MgRuGe in P4/nmm, (001) face
functional: r²SCAN
energy of hydrogen adsorption with the regularized-restored SCAN (r²SCAN) functional: -0.04 eV
adsorption energy of CH3 calculated with the r²SCAN functional: 0.58 eV
r2SCAN adsorption energy of H relative to that of CH3: -0.62 eV

GdAu2 in I4/mmm, (110) face
functional: r²SCAN
energy of hydrogen adsorption with the regularized-restored SCAN (r²SCAN) functional: -0.086 eV
adsorption energy of CO calculated with the r²SCAN functional: -0.67 eV
r2SCAN adsorption energy of H relative to that of CO: 0.58 eV

LaNi in Cmcm, (010) surface
functional: r²SCAN
energy of hydrogen adsorption with the regularized-restored SCAN (r²SCAN) functional: -0.78 eV
energy of sulfur adsorption with the regularized-restored SCAN (r²SCAN) functional: -3.57 eV
r²SCAN adsorption energy difference ΔE_H* − ΔE_S*: 2.79 eV

Mn6ZnGeN2 in P4/mmm, (001) face
functional: r²SCAN
energy of hydrogen adsorption with the regularized-restored SCAN (r²SCAN) functional: -0.29 eV
energy of nitrogen adsorption with the regularized-restored SCAN (r²SCAN) functional: -1.31 eV
r²SCAN adsorption energy difference ΔE_H* − ΔE_N*: 1.02 eV